First-principles data

formula & space group & case & theory & remark & net magnetic moment μ [μ_B/atom] & experimental value \\
\hline
Y₂ScNi & #62 & - & DFT (r2SCAN) & - & 0.0 & - \\
Ti₂AuAl & #139 & keeping the Hf₂AuAl lattice & r2SCAN+SOC & - & 0.5 & - \\
CrTi3S6 & P-31c & - & DFT (r2SCAN) & - & 0.0 & CrTi3S6 (phase not stated): saturation moment per atom 0.073 μB (saturation moment, per intercalated metal atom) \\
CoNi₄Al₅ & #156 & at a pressure of 8 GPa & MS1 & - & 0.2 & - \\
SrUTaO₆ & #163 & - & r2SCAN+U & - & 0.1 & - \\
Y₂TaCo₂ & #71 & - & DFT (r2SCAN) & - & 0.0 & - \\
NaMn₁₆O₃₂ & #6 & - & r2SCAN+U & the magnetic order is undecided & 0.3 & - \\
Ba₂PbO₃ & #2 & - & hybrid DFT (HSE06) & - & 0.0 & - \\